Simulation summary

Q: What does r²SCAN+rVV10 give for the (101) surface of NaZn2GaTe4 (I-42m)?
A: The γ_surf is 0.36 J/m2.

Task: estimate the DFT (r2SCAN) result for B20 OsSi(210).
Answer: γ_surf 2.53 J/m2

Q: What does DFT (r2SCAN) give for a (100)-oriented surface of Na5GaGe2 (sodium gallium germanide) (Ibam)?
A: The γ_surf is 0.22 J/m2.

Q: What does DFT (r2SCAN) give for a (100)-oriented surface of MgTaN2 (magnesium tantalum nitride) (I41/amd) (outermost layer MgTaN2, subsurface MgTaN2)?
A: The γ_surf is 1.47 J/m2.

Q: What does DFT (PBEsol) give for a (11-20)-oriented surface of LiSn3BiTe5 (lithium tin bismuth telluride) (R3m) (8.8 Å slab)?
A: The γ_surf is 0.33 J/m2.

Task: estimate the DFT (r2SCAN) result for the (21-30) surface of hexagonal Mn3Ge (P63/mmc).
Answer: γ_surf 1.43 J/m2

Task: estimate the DFT (r2SCAN) result for a (103)-oriented surface of SrRh2P2 (strontium rhodium phosphide) (I4/mmm) (outermost layer Rh, subsurface P).
Answer: γ_surf 0.80 J/m2

Q: What does DFT (r2SCAN) give for a (010)-oriented surface of Y3GaSi3 (yttrium gallium silicide) (Imm2) (10.4 Å slab)?
A: The γ_surf is 1.60 J/m2.

Task: estimate the DFT (r2SCAN) result for the (0001) surface of Ti4Au2SiC2 (P63/mmc).
Answer: γ_surf 0.81 J/m2

Task: estimate the DFT (r2SCAN) result for Re3TcGa2Al2Si4(001) (P4mm) (remark: may be polar).
Answer: γ_surf 1.95 J/m2

Task: estimate the DFT (r2SCAN) result for a (110)-oriented surface of Mn-Al compound Mn3Al (Pm-3m).
Answer: γ_surf 1.87 J/m2

Q: What does r²SCAN+U+rVV10 give for a (0001)-oriented surface of CsCu5O3 (cesium copper oxide) (P-3m1)?
A: The γ_surf is 0.24 J/m2.